- SnWO5 (P-1): r2SCAN+rVV10 heat of formation -2.1 eV atom⁻¹
- hexagonal Na6MgO4 (P63mc, no. 186): r2SCAN heat of formation -1.6 eV atom⁻¹
- Lu3Pd4 (R-3): r2SCAN heat of formation -1.0 eV atom⁻¹
- monoclinic SrCa5SSe3Te2 (Cm, no. 8): HSE06 heat of formation -2.1 eV atom⁻¹
- tetragonal TaMoO4 (P-421m, no. 113): HSE06 heat of formation -2.4 eV atom⁻¹
- Ag4AlGaB2S8 (C2): LDA (remark: doubtful: it includes the strain energy of another functional's geometry) heat of formation -0.5 eV atom⁻¹
- hexagonal Rb2AgAuS2 (P-6m2, no. 187): HSE06 heat of formation -0.7 eV atom⁻¹
- tetragonal Pd2AuAl (P4/mmm, no. 123): r2SCAN+SOC heat of formation -0.6 eV atom⁻¹